Zr4SnTe5 [C2/m]
functional: r²SCAN+rVV10
energy above hull (E_hull): 99 meV per atom
cohesive energy of the solid: 4.89 eV per atom
N(EF): 0.43 per eV per atom
band-structure Sommerfeld coefficient γ_band: 10.1 mJ/(mol K²)
mass density: 6.47 g/cc
formation energy with SOC: -0.899 eV per atom

Ti4C3N [R-3m]
functional: r2SCAN
vibrational entropy at 50 K: 1.6 J/(mol K)
vibrational entropy at 100 K: 12.8 J/(mol K)
vibrational entropy at 200 K: 56.0 J/(mol K)
vibrational entropy at 298 K: 103.2 J/(mol K)
vibrational entropy at 600 K: 216.8 J/(mol K)
vibrational entropy at 1000 K: 312.8 J/(mol K)

CoPd3 [R-3m], external pressure of 10 GPa
functional: PBEsol+DMFT
Sommerfeld parameter γ: 87.16 mJ/(mol K²)

Pd7Cu4In [P-1]
functional: r2SCAN
energy above hull (E_hull): 49 meV per atom
cohesive energy of the solid: 4.09 eV per atom
N(EF): 0.38 per eV per atom
band-structure Sommerfeld coefficient γ_band: 10.8 mJ/(mol K²)
mass density: 10.8 g/cc

PdAu5Zn2 [Pbam]
functional: r2SCAN
energy above hull (E_hull): 14 meV per atom
cohesive energy of the solid: 3.24 eV per atom
N(EF): 0.35 per eV per atom
band-structure Sommerfeld coefficient γ_band: 6.64 mJ/(mol K²)
mass density: 15.62 g/cc
formation energy with SOC: -0.226 eV per atom

FeCo2 [Cmmm]
functional: PBEsol+DMFT
remark: not the ground state
Sommerfeld parameter γ: 27.141 mJ/(mol K²)

Ti2CoNi2Si4 [P-3m1]
functional: PBEsol+DMFT
Sommerfeld parameter γ: 18.810 mJ/(mol K²)

amorphous Si62Al38 oxynitride with 10% N
functional: r²SCAN+rVV10
remark: a learned potential made the glass
phonon contribution to the entropy at 300 K: 1.60 k_B per atom
ZPVE: 100 meV per atom

Mg2AgSn [P4/mmm]
functional: r2SCAN
energy above hull (E_hull): 71 meV per atom
cohesive energy of the solid: 2.52 eV per atom
N(EF): 0.31 per eV per atom
band-structure Sommerfeld coefficient γ_band: 2.92 mJ/(mol K²)
mass density: 5.60 g/cc
formation energy with SOC: -0.137 eV per atom

amorphous B52C48 at 2.981 g/cm³
functional: r²SCAN+rVV10
remark: a learned potential made the glass; the glass is under strong stress
phonon contribution to the entropy at 300 K: 0.664 k_B per atom
ZPVE: 146 meV per atom

NiPtGeO6 [P-31c]
functional: r²SCAN+U
vibrational entropy at 50 K: 7.2 J/(mol K)
vibrational entropy at 100 K: 31.5 J/(mol K)
vibrational entropy at 200 K: 93.6 J/(mol K)
vibrational entropy at 298 K: 152.1 J/(mol K)
vibrational entropy at 600 K: 283.5 J/(mol K)
vibrational entropy at 1000 K: 392.4 J/(mol K)

non-crystalline Ge34Sb34Se32 (at.%)
functional: r²SCAN+rVV10
remark: a learned potential made the glass
phonon contribution to the entropy at 300 K: 5.05 k_B per atom
ZPVE: 24.3 meV per atom